DFT results

BiAg2BaS4 (No. 121) by r²SCAN+rVV10 => E_above_hull 90 meV per atom, cohesive energy of the solid 3.68 eV per atom, DOS at E_F 0.24 per eV per atom, Sommerfeld parameter γ from the bare DOS at E_F 4.56 mJ/(mol K²), theoretical density 5.76 g/cc, formation energy with SOC -0.720 eV per atom
AlCr4Hf (No. 216) by DFT-r2SCAN => E_above_hull 289 meV per atom, cohesive energy of the solid 3.85 eV per atom, DOS at E_F 1.05 per eV per atom, Sommerfeld parameter γ from the bare DOS at E_F 14.94 mJ/(mol K²), theoretical density 7.49 g/cc, formation energy with SOC 0.130 eV per atom
HfNb2Mo8 (C2/m) by DFT-r2SCAN => E_above_hull 39 meV per atom, cohesive energy of the solid 5.91 eV per atom, DOS at E_F 0.49 per eV per atom, Sommerfeld parameter γ from the bare DOS at E_F 12.9 mJ/(mol K²), theoretical density 10.41 g/cc, formation energy with SOC -0.072 eV per atom
Ni12Ga3Si (P4/mmm) by DFT-r2SCAN => E_above_hull 1 meV per atom, cohesive energy of the solid 4.63 eV per atom, DOS at E_F 0.59 per eV per atom, Sommerfeld parameter γ from the bare DOS at E_F 22.2 mJ/(mol K²), theoretical density 8.96 g/cc
Au2Fe (No. 139) by DFT-r2SCAN => E_above_hull 51 meV per atom, cohesive energy of the solid 3.79 eV per atom, DOS at E_F 0.57 per eV per atom, Sommerfeld parameter γ from the bare DOS at E_F 4.05 mJ/(mol K²), theoretical density 15.59 g/cc, formation energy with SOC 0.035 eV per atom
InIr2Te3 (P-3m1) by r²SCAN+rVV10 => E_above_hull 112 meV per atom, cohesive energy of the solid 4.46 eV per atom, DOS at E_F 0.58 per eV per atom, Sommerfeld parameter γ from the bare DOS at E_F 8.22 mJ/(mol K²), theoretical density 10.25 g/cc, formation energy with SOC -0.220 eV per atom
AlCa3O (No. 221) by DFT-r2SCAN => E_above_hull 13 meV per atom, cohesive energy of the solid 3.94 eV per atom, DOS at E_F 0.54 per eV per atom, Sommerfeld parameter γ from the bare DOS at E_F 6.30 mJ/(mol K²), theoretical density 2.42 g/cc
Sn4ZnAg3Sr2 (No. 115) by DFT-r2SCAN => E_above_hull 8 meV per atom, cohesive energy of the solid 3.05 eV per atom, DOS at E_F 0.34 per eV per atom, Sommerfeld parameter γ from the bare DOS at E_F 8.1 mJ/(mol K²), theoretical density 6.86 g/cc, formation energy with SOC -0.378 eV per atom
InPd7Sb2P2 (No. 139) by DFT-r2SCAN => E_above_hull 82 meV per atom, cohesive energy of the solid 4.03 eV per atom, DOS at E_F 0.31 per eV per atom, Sommerfeld parameter γ from the bare DOS at E_F 8.9 mJ/(mol K²), theoretical density 8.68 g/cc, formation energy with SOC -0.444 eV per atom
In3ZnNi12 (No. 123) by DFT-r2SCAN => E_above_hull 62 meV per atom, cohesive energy of the solid 4.08 eV per atom, DOS at E_F 0.63 per eV per atom, Sommerfeld parameter γ from the bare DOS at E_F 23.8 mJ/(mol K²), theoretical density 9.44 g/cc
Y6Ge2AsSe3 (C2/m) by r²SCAN+rVV10 => E_above_hull 0.0 meV per atom, cohesive energy of the solid 5.56 eV per atom, DOS at E_F 0.17 per eV per atom, Sommerfeld parameter γ from the bare DOS at E_F 4.9 mJ/(mol K²), theoretical density 5.58 g/cc
NiMg3Ca (No. 65) by DFT-r2SCAN => E_above_hull 43 meV per atom, cohesive energy of the solid 2.47 eV per atom, DOS at E_F 0.57 per eV per atom, Sommerfeld parameter γ from the bare DOS at E_F 6.75 mJ/(mol K²), theoretical density 2.57 g/cc
Zn2Co5Mn (No. 139) by DFT-r2SCAN => E_above_hull 67 meV per atom, cohesive energy of the solid 3.74 eV per atom, DOS at E_F 0.44 per eV per atom, Sommerfeld parameter γ from the bare DOS at E_F 8.40 mJ/(mol K²), theoretical density 8.55 g/cc
CaAu2 (P6/mmm) by DFT-r2SCAN => E_above_hull 17 meV per atom, cohesive energy of the solid 3.72 eV per atom, DOS at E_F 0.31 per eV per atom, Sommerfeld parameter γ from the bare DOS at E_F 2.22 mJ/(mol K²), theoretical density 10.64 g/cc, formation energy with SOC -0.742 eV per atom
In3Ag9Sr2 (No. 63) by DFT-r2SCAN => E_above_hull 16 meV per atom, cohesive energy of the solid 2.84 eV per atom, DOS at E_F 0.32 per eV per atom, Sommerfeld parameter γ from the bare DOS at E_F 10.6 mJ/(mol K²), theoretical density 8.14 g/cc
Sn3CaSr (No. 63) by DFT-r2SCAN => E_above_hull 70 meV per atom, cohesive energy of the solid 3.32 eV per atom, DOS at E_F 0.28 per eV per atom, Sommerfeld parameter γ from the bare DOS at E_F 3.35 mJ/(mol K²), theoretical density 4.95 g/cc, formation energy with SOC -0.594 eV per atom
PuThLa2Se4 (No. 10) by r²SCAN+rVV10 => E_above_hull 7 meV per atom, cohesive energy of the solid 5.71 eV per atom, DOS at E_F 0.63 per eV per atom, Sommerfeld parameter γ from the bare DOS at E_F 11.92 mJ/(mol K²), theoretical density 8.27 g/cc, formation energy with SOC -2.023 eV per atom
Cr2Mn4Zn3N3 (C2/c) by DFT-r2SCAN => E_above_hull 69 meV per atom, cohesive energy of the solid 3.62 eV per atom, DOS at E_F 0.29 per eV per atom, Sommerfeld parameter γ from the bare DOS at E_F 8.3 mJ/(mol K²), theoretical density 6.56 g/cc
Ga2AuTi (No. 63) by DFT-r2SCAN => E_above_hull 75 meV per atom, cohesive energy of the solid 3.79 eV per atom, DOS at E_F 0.25 per eV per atom, Sommerfeld parameter γ from the bare DOS at E_F 2.32 mJ/(mol K²), theoretical density 9.79 g/cc, formation energy with SOC -0.358 eV per atom
V3Cr5 (P4/mmm) by DFT-r2SCAN => E_above_hull 28 meV per atom, cohesive energy of the solid 3.90 eV per atom, DOS at E_F 0.72 per eV per atom, Sommerfeld parameter γ from the bare DOS at E_F 13.60 mJ/(mol K²), theoretical density 6.72 g/cc
Be2Na3F8 (No. 166) by DFT-r2SCAN => E_above_hull 73 meV per atom, cohesive energy of the solid 4.34 eV per atom, DOS at E_F 0.93 per eV per atom, Sommerfeld parameter γ from the bare DOS at E_F 28.6 mJ/(mol K²), theoretical density 2.79 g/cc
MnAg2SbSe4 (No. 31) by r²SCAN+rVV10 => E_above_hull 106 meV per atom, cohesive energy of the solid 3.20 eV per atom, DOS at E_F 0.16 per eV per atom, Sommerfeld parameter γ from the bare DOS at E_F 2.96 mJ/(mol K²), theoretical density 5.45 g/cc, formation energy with SOC -0.274 eV per atom
SnGaCa4 (No. 15) by DFT-r2SCAN => E_above_hull 58 meV per atom, cohesive energy of the solid 2.93 eV per atom, DOS at E_F 0.39 per eV per atom, Sommerfeld parameter γ from the bare DOS at E_F 5.52 mJ/(mol K²), theoretical density 2.91 g/cc, formation energy with SOC -0.528 eV per atom
AlInAu2Li4 (No. 115) by DFT-r2SCAN => E_above_hull 0.0 meV per atom, cohesive energy of the solid 2.92 eV per atom, DOS at E_F 0.29 per eV per atom, Sommerfeld parameter γ from the bare DOS at E_F 5.52 mJ/(mol K²), theoretical density 7.38 g/cc, formation energy with SOC -0.542 eV per atom